orthorhombic Nb<sub>2</sub>MgS<sub>4</sub> in Pnnm, orthorhombic, absolute temperature 600 K by r²SCAN => heat-carrier mean free path (median) 21 nm, median v<sub>g</sub> (heat carriers) 3.5 km s⁻¹, median phonon scattering time for heat-carrying modes 6.0 ps
double perovskite MnNiSm<sub>2</sub>O<sub>6</sub> by r²SCAN+U => effective density of states for holes at T = 300 K 5.5e+19 cm^-3, separation of the two highest valence bands in the VBM spin channel 0.00 eV, energy spacing ΔE between the α- and β-spin valence-band tops 0.45 eV
beta-K2SO4-type Ba<sub>2</sub>SiO<sub>4</sub>, F<sub>O</sub>, Wyckoff 4c, x = 0.19, y = 0.25, z = 0.43 by r²SCAN with HSE06 band edges => zero-phonon line (ZPL) for hole capture at q = -1 4.64 eV, relaxation energy for hole capture in charge state -1 1.31 eV, ⟨ħω⟩ (h⁺ capture, initial q = -1) 70 meV, lower bound on the Huang–Rhys factor S for hole capture in charge state -1 18.6, classical activation barrier to radiationless hole capture at a centre of charge -1 2.12 eV, PL band maximum ħω_max for radiative capture of a VBM hole in charge state -1 3.33 eV
NiAu2Te2 in Ibam by HSE06 => maximum absolute local magnetic moment on Ni (atomic-sphere integration) 0.63 μ_B
Cs2HfI6 in Fm-3m by r²SCAN+rVV10 => specific heat c<sub>v</sub> at 298 K 0.184 J/g·K
orthorhombic Ga<sub>6</sub>Sc<sub>2</sub>Ca in Immm, orthorhombic by r²SCAN => Sc quadrupolar coupling magnitude 17.3 MHz, highest-frequency Sc NQR line 3.64 MHz
triclinic C<sub>19</sub>H<sub>14</sub>F<sub>6</sub>N<sub>2</sub> in P-1, triclinic, under an applied pressure of 1 GPa by LDA => hole effective mass m<sub>h</sub>* harmonically averaged over directions 2.897 mₑ
Mo2SbSe2 in P21/m by r²SCAN => 11 component of the elastic stiffness tensor in Voigt notation 157 GPa, 12 component of the elastic stiffness tensor in Voigt notation 52.5 GPa, 13 component of the elastic stiffness tensor in Voigt notation 50.6 GPa, 22 component of the elastic stiffness tensor in Voigt notation 175 GPa, 23 component of the elastic stiffness tensor in Voigt notation 55.2 GPa, 33 component of the elastic stiffness tensor in Voigt notation 129 GPa
Zr6Mn7 in C2/m by r²SCAN => N(E<sub>F</sub>) 0.95 per eV per atom
Ta2Ru5Rh in Amm2 by HSE06 => volume per atom 14 Å³/atom
hexagonal ZnSc<sub>2</sub>C in P6<sub>3</sub>/mmc, hexagonal by r²SCAN => N(E<sub>F</sub>) 0.34 per eV per atom
rhombohedral InY<sub>3</sub>O<sub>6</sub> in R-3, rhombohedral, V<sub>O</sub>, Wyckoff position 18f (0.03, 0.21, 0.4), at the chemical potential limit most favorable to the defect by r²SCAN with HSE06 band edges (remark: further charges may be stable) => E<sub>form</sub> (E<sub>F</sub> at midgap) 1.89 eV
monoclinic RhSi in P2<sub>1</sub>/c, monoclinic by r²SCAN+SOC (remark: The undoped crystal's own electrons and holes change the coefficient by 10 μV/K or more up to 10²⁰ per cm³ at 300 K, up to 10²¹ at 600 K and up to 10²¹ at 900 K, and the second set's often at heavier doping and lower temperature too. Those values, of which some even have their sign reversed, hang on the overlap, and on giving electrons and holes the same relaxation time. HSE06 gives these bands no gap) => intrinsic conductivity per unit relaxation time (σ/τ) along the best-conducting principal axis at T = 300 K 53 ×10¹⁸ per Ω m s, intrinsic conductivity per unit relaxation time (σ/τ) along the best-conducting principal axis at T = 600 K 58 ×10¹⁸ per Ω m s, intrinsic conductivity per unit relaxation time (σ/τ) along the best-conducting principal axis at T = 900 K 65 ×10¹⁸ per Ω m s, σ/τ (no doping, second principal direction, T = 300 K) 35 ×10¹⁸ per Ω m s, σ/τ (no doping, second principal direction, T = 600 K) 35 ×10¹⁸ per Ω m s, σ/τ (no doping, second principal direction, T = 900 K) 41 ×10¹⁸ per Ω m s
orthorhombic In<sub>3</sub>Zr<sub>2</sub> in Fdd2, orthorhombic by r²SCAN => optical absorption per unit volume of a small spherical particle in water between 400 and 700 nm 13 μm²/μm³, optical absorption per unit volume of a small spherical particle in water between 700 and 1350 nm 4.8 μm²/μm³
ZrZnInAl in Pmmm, Li substituting for Zn, 1 in 8 by LDA => N(E) within ~0.4 eV of E<sub>F</sub> 0.296 states/eV per atom
hexagonal GaNiNb in P6<sub>3</sub>/mmc, hexagonal by r²SCAN => volume per atom 14 Å³/atom